r²SCAN+rVV10 run on HgCo4Te4 (I4/mmm) finished: unit cell volume = 408.4 Å³, number of atoms in the cell = 18